r²SCAN+rVV10 gives WO2IBr (space group Cc) an electron effective mass m_e* along the c direction of 0.26 m_e and an effective electron mass in the b direction of 0.35 m_e.
r2SCAN predicts that calcium dihydroxide (space group C2/c) has a conduction-band effective mass at 3° from the c axis of 0.47 m_e, an effective electron mass in the b direction of 0.51 m_e and a conduction-band effective mass 3° off the bc-plane normal of 0.53 m_e.
r²SCAN+U+rVV10 predicts that RbMn2Cl5 (space group Cmcm) has an effective electron mass in the b direction of 5.1 m_e and an electron effective mass along a of 5.4 m_e.
r²SCAN+rVV10 predicts that TiICl3 (space group P21/m) has a conduction-band effective mass at 8° from the c axis of 3.8 m_e, an effective electron mass in the b direction of 6.6 m_e and a conduction-band effective mass 8° off the bc-plane normal of 7.5 m_e.